DFT results

AlF3 (Fd-3m) by r2SCAN+rVV10 → conventional cell volume (Z = 16) 887.7 Å³, volume per atom 13.87 Å³
hexagonal Co3N by r²SCAN → conventional cell volume (8 atoms) 77.36 Å³